Calculated properties

IrLaBa2 (R3m, #160) by DFT (r2SCAN) → D(EF) with spin-orbit interaction 0.57 per eV per atom
Zr4AuC2Sb (P-6m2) by DFT (r2SCAN) → D(EF) with spin-orbit interaction 0.57 per eV per atom
LaSc2MgPt2 (P-3m1) by DFT (r2SCAN) → D(EF) with spin-orbit interaction 0.76 per eV per atom, E_coh (SOC) 4.92 eV/atom
Ga5Pt2Sc4 (P2/m, #10) by DFT (r2SCAN) → D(EF) with spin-orbit interaction 0.48 per eV per atom
Ni5IrPt6 (Immm) by DFT (r2SCAN) → D(EF) with spin-orbit interaction 0.99 per eV per atom, E_coh (SOC) 5.09 eV/atom
YRhAu2 (I4/mmm) by DFT (r2SCAN) → D(EF) with spin-orbit interaction 0.25 per eV per atom
Sn2Ir6B (Fm-3m, #225) by DFT (r2SCAN) → D(EF) with spin-orbit interaction 0.37 per eV per atom
V2CoPt8 (C2/m) by DFT (r2SCAN) → D(EF) with spin-orbit interaction 0.78 per eV per atom, E_coh (SOC) 5.36 eV/atom
LiSr2Pb2 (C2/m) by DFT (r2SCAN) → D(EF) with spin-orbit interaction 0.45 per eV per atom
ScYCTe (P-3m1, #164) by DFT (r2SCAN) → D(EF) with spin-orbit interaction 0.14 per eV per atom
Ta6O (C2/m) by DFT (r2SCAN) → D(EF) with spin-orbit interaction 0.52 per eV per atom, E_coh (SOC) 7.47 eV/atom
Pt3Ni (I4/mmm, #139) by DFT (r2SCAN) → D(EF) with spin-orbit interaction 1.35 per eV per atom, E_coh (SOC) 5.06 eV/atom